When ZnMnCl₂ (space group C2/m) is calculated with DFT (PBEsol), the total spin moment per formula unit is 0.00 μB.